When a NbGe2(10-10) [P6_222]/AgLaOS(102) [P4/nmm] stack is calculated with r²SCAN+rVV10, the shortest distance across is 1.92 Å and the interface dipole is 0.250 eV. We ran r²SCAN+rVV10 on trigonal MnTi2S6 [P-3m1, #164] (remark: the magnetic order is undecided) and found that its magnetic moment is 0.3 μB/atom. We ran r2SCAN on triclinic Sr2MnGaS5 [P1, #1] and found that its bulk modulus is 47 GPa. We ran HSE06 on triclinic AlIn3N2PAs [P1, #1] and found that its volume is 19 Å³/atom. When Nb2CrRu [P4/mmm] is calculated with r2SCAN, the absorption of a small sphere in water (400 to 700 nm) is 9.0 μm²/μm³ and the absorption of a small sphere in water (700 to 1350 nm) is 2.6 μm²/μm³. We ran DD-RSH-CAM on antisite Te on the F sublattice (Te_F) in tetragonal Sr2TeF2 [I4/mmm, #139] and found that its transition level above valence band (+1/0) is 0.96 eV, its transition level below conduction band (+1/0) is 2.93 eV, its transition level above valence band (0/-1) is 1.12 eV and its transition level below conduction band (0/-1) is 2.77 eV. When electrons in the conduction band of tetragonal Sr5Ge3 [I4/mcm, #140] is calculated with HSE06 + spin-orbit coupling, the Seebeck coefficient at 600 K (doping 1e+18 per cm³) is 11 μV/K, the Seebeck coefficient at 600 K (doping 1e+19 per cm³) is 8 μV/K, the Seebeck coefficient at 600 K (doping 1e+20 per cm³) is -21 μV/K and the Seebeck coefficient at 600 K (doping 1e+21 per cm³) is -48 μV/K. When cubic Rb2PbNiCl6 [Fm-3m, #225] is calculated with HSE06, the sizes of the largest moments within atomic spheres (Ni) is 1.67 μB. When B2 CoAl is calculated with MACE-MPA-0 (a learned potential that was trained on PBE), at its own relaxed structure and not DFT's, the formation energy is -0.6 eV/atom. Experiment gives CoAl (Pm-3m) a formation enthalpy of -26.4 kcal/mol, or -0.572 eV/atom (CsCl type). When a neutral missing Se atom (v_Se) in 1T-TiSe2 (Se-rich conditions) is calculated with r²SCAN+rVV10, the formation energy is 2.2 eV. We ran PBEsol+D3 on cubic ZnSe (-2% equibiaxial strain in (110)) and found that its calculated smallest direct gap is 1.077 eV. Experiment gives unstrained ZnSe (F-43m) a band gap of 2.69 eV (bulk, UV-Vis absorption). We ran r²SCAN+DMFT at 600 K with a fixed double counting on trigonal Rb6Ti7Te14 [P-3, #147] and found that its magnetic ions' share of the states at the poorer edge of the gap by DMFT, taken as 0 if there is no gap or a wide band sets it is 0.00 %. When monoclinic Bi4Te3S3 [Cm, #8] is calculated with rev-vdW-DF2, the magnetic moment is 0.0 μB/atom. We ran PBEsol on tetragonal Si2SnGe [P-4m2, #115] ((1+1) SL) (remark: doubtful: the gap is so narrow that the bands may be crossed or inverted) and found that its calculated band gap is 0.1 eV. We ran r2SCAN on NaInSiF6 [P312] and found that its nearest neighbours (Si–F) is 1.70 Å, its nearest neighbours (Na–F) is 2.28 Å and its nearest neighbours (In–F) is 2.78 Å. We ran r²SCAN+U+rVV10 shifted to the HSE06 gap on MnZrF6 [C2/m] and found that its refractive index at long wavelengths is 1.52, its electronic permittivity is 2.32, its refractive index at 589 nm is 1.54, its birefringence at long wavelengths is 0.078, its birefringence at 589 nm is 0.082 and its Abbe number is 67.